CsLiN2H4S2O6 (P-1) / DFT-r2SCAN / elastic constant (C45) 0.6 GPa / elastic constant (C46) 0.2 GPa / elastic constant (C56) 0.8 GPa
Zr3IrCu2Al3 (P-62m) / DFT-r2SCAN / elastic constant (C11) 225 GPa / elastic constant (C12) 85.2 GPa / elastic constant (C13) 117 GPa / elastic constant (C33) 194 GPa / elastic constant (C44) 101 GPa
C12H12Cl3N2Sb (P-1) / r²SCAN+rVV10 / elastic constant (C44) 3.3 GPa / elastic constant (C55) 1.9 GPa / elastic constant (C66) 21.4 GPa / elastic constant (C14) 0.9 GPa / elastic constant (C15) -1.3 GPa / elastic constant (C16) 25.5 GPa
CrSbS4 (C2/m) / r²SCAN+rVV10 / elastic constant (C44) 61.2 GPa / elastic constant (C55) 15.2 GPa / elastic constant (C66) 8.9 GPa / elastic constant (C15) -1.1 GPa / elastic constant (C25) -1.0 GPa / elastic constant (C35) -23.5 GPa
AlCrS3 (Cmc2_1) / r²SCAN+rVV10 / elastic constant (C11) 142 GPa / elastic constant (C12) 18.9 GPa / elastic constant (C13) 43.1 GPa / elastic constant (C22) 45.5 GPa / elastic constant (C23) 13.3 GPa / elastic constant (C33) 160 GPa
Cs2B12Br12 (R-3) / r²SCAN+rVV10 / elastic constant (C11) 18.0 GPa / elastic constant (C12) 7.5 GPa / elastic constant (C13) 5.5 GPa / elastic constant (C33) 18.2 GPa / elastic constant (C44) 2.6 GPa / elastic constant (C14) 3.1 GPa
Tl2U3O8(IO3)4 (P-1) / DFT-r2SCAN / elastic constant (C24) -1.7 GPa / elastic constant (C25) 7.2 GPa / elastic constant (C26) -6.7 GPa / elastic constant (C34) -3.6 GPa / elastic constant (C35) -1.0 GPa / elastic constant (C36) 0.5 GPa
C2H16N2Na4O16P4Zn (P-1) / r²SCAN+rVV10 / elastic constant (C44) 16.4 GPa / elastic constant (C55) 24.9 GPa / elastic constant (C66) 19.8 GPa / elastic constant (C14) -0.5 GPa / elastic constant (C15) -8.7 GPa / elastic constant (C16) 4.6 GPa
Y2Ni3Si5 (Ibam) / DFT-r2SCAN / elastic constant (C11) 241 GPa / elastic constant (C12) 111 GPa / elastic constant (C13) 95.0 GPa / elastic constant (C22) 237 GPa / elastic constant (C23) 89.1 GPa / elastic constant (C33) 226 GPa
antimony telluride (Sb2Te3) (C2/m) / r²SCAN+rVV10 / elastic constant (C46) 6.7 GPa
Zr2TiIr3 (Immm) / DFT-r2SCAN / elastic constant (C11) 296 GPa / elastic constant (C12) 175 GPa / elastic constant (C13) 125 GPa / elastic constant (C22) 344 GPa / elastic constant (C23) 167 GPa / elastic constant (C33) 335 GPa
IrP3O9 (Cc) / DFT-r2SCAN / elastic constant (C44) 55.8 GPa / elastic constant (C55) 46.5 GPa / elastic constant (C66) 55.9 GPa / elastic constant (C15) -20.3 GPa / elastic constant (C25) 7.0 GPa / elastic constant (C35) 3.2 GPa
La6As3PS2 (C2/m) / r²SCAN+rVV10 / elastic constant (C44) 75.6 GPa / elastic constant (C55) 37.8 GPa / elastic constant (C66) 34.3 GPa / elastic constant (C15) 19.6 GPa / elastic constant (C25) -10.0 GPa / elastic constant (C35) -7.7 GPa
C6H4BrNO2Pb (C2/c) / r²SCAN+rVV10 / elastic constant (C11) 22.7 GPa / elastic constant (C12) 11.7 GPa / elastic constant (C13) 11.7 GPa / elastic constant (C22) 37.5 GPa / elastic constant (C23) 11.3 GPa / elastic constant (C33) 19.1 GPa
AgGaO(SO4) (C2/c) / DFT-r2SCAN / elastic constant (C44) 10.6 GPa / elastic constant (C55) 50.6 GPa / elastic constant (C66) 12.2 GPa / elastic constant (C15) -0.6 GPa / elastic constant (C25) -11.1 GPa / elastic constant (C35) -39.7 GPa
Y4BiSb2Se (P2/m) / r²SCAN+rVV10 / elastic constant (C11) 120 GPa / elastic constant (C12) 34.3 GPa / elastic constant (C13) 47.9 GPa / elastic constant (C22) 121 GPa / elastic constant (C23) 48.4 GPa / elastic constant (C33) 107 GPa